TiSi3Se4S4 [P-4, tetragonal] | vdW-DF-cx | magnetic moment per formula unit 0.00 μB
CrMnGe [P63/mmc, hexagonal] | DFT (LDA) (remark: doubtful) | magnetic moment 0.33 μB/formula unit
Ni2MnIn [Fm-3m, cubic] | DFT (PBEsol) | net magnetic moment 4.23 μB per formula unit
LiZnInN2 [P-4m2, tetragonal] | r²SCAN+rVV10 | total spin moment per formula unit 0.00 μB
LiBiO2 [Cc, monoclinic] | r²SCAN+rVV10 | net magnetic moment 0.00 μB per formula unit
Ir2VGa [I4/mmm] | DFT (r2SCAN) | net magnetic moment 0.3 μB per formula unit
MnF3 [R-3] | r²SCAN+U+rVV10 | magnetic moment per formula unit 4.0 μB
Ti5ON4 [Immm, orthorhombic] | DFT (r2SCAN) | total magnetic moment per formula unit 0.00 μB